FrRaNbS4 [P21/m] by r2SCAN+rVV10 => unit cell volume (14 atoms) 461.3 Å³
ScPd₂Cu [I4/mmm] by PET-OMat-S (machine-learned potential) => unit-cell volume 124.2 Å³, number of formula units Z 2
Zr₂BeAs₂ [P6̄m2] by DFT (PBE) => unit cell volume 86.30 Å³, number of atoms in the cell 5, volume per atom 17.26 Å³
ZnTi₂Te₄ [C2/m] by N12 => cell volume (Z = 2) 322.4 Å³, volume per atom 23.03 Å³
Ga₂Se₂Te [R3̄m] by r2SCAN+D3(BJ) => conventional cell volume (hexagonal axes) 352.5 Å³, number of atoms in the cell 15, volume per atom 23.50 Å³
Sn₃Se₂S₄ [P1̄] by PBE+D3(BJ) => unit cell volume (Z = 1) 212.3 Å³, volume per atom 23.59 Å³
MoMn₃B₄ [Pmm2] by r2SCAN meta-GGA => unit cell volume (Z = 1) 71.92 Å³
K₂Bi₄S₇ [C2/c] by PET-OMAD-S (machine-learned potential) => unit cell volume (Z = 4) 1472 Å³
ordered Si₀.₅Sn₀.₅ [Cm] by RPBE => cell volume V (12 atoms) 342.3 Å³
SrCrNpO₆ [P3̄1c] by r2SCAN meta-GGA => unit cell volume 260.6 Å³, number of formula units Z 2
RbNaMgSe₂ [I4̄m2] by PET-OMat-S (machine-learned potential) => unit-cell volume 300.4 Å³, number of formula units Z 2
SiS3 [P21/c] by r2SCAN+rVV10 => cell volume (Z = 4) 381.4 Å³